{"compound": "RbLa2AgS4", "space_group": "Cmcm", "method": "r2SCAN+rVV10 shifted to the HSE06 gap", "long-wavelength refractive index": 2.32, "high-frequency dielectric constant": 5.38, "index of refraction at 589 nm": 2.46, "Δn (long-wavelength limit)": 0.077, "birefringence (λ = 589 nm)": 0.096, "direct-transition absorption onset at α = 1 × 10⁴ cm⁻¹ [eV]": 3.36}
{"compound": "Li4AlRuO6", "space_group": "C2", "method": "r2SCAN shifted to the HSE06 gap", "long-wavelength refractive index": 2.13, "high-frequency dielectric constant": 4.53, "index of refraction at 589 nm": 2.24, "Δn (long-wavelength limit)": 0.155, "birefringence (λ = 589 nm)": 0.209, "Abbe number V_d": 10}
{"compound": "Zn2PdCl6", "space_group": "C2/c", "method": "r2SCAN+rVV10 shifted to the HSE06 gap", "long-wavelength refractive index": 1.89, "high-frequency dielectric constant": 3.59, "index of refraction at 589 nm": 1.95, "Δn (long-wavelength limit)": 0.227, "birefringence (λ = 589 nm)": 0.270, "Abbe number V_d": 21}
{"compound": "NaLi2Sc3S6", "space_group": "C2/m", "method": "r2SCAN shifted to the HSE06 gap", "long-wavelength refractive index": 2.41, "high-frequency dielectric constant": 5.79, "index of refraction at 589 nm": 2.56, "Δn (long-wavelength limit)": 0.159, "birefringence (λ = 589 nm)": 0.217, "Abbe number V_d": 11}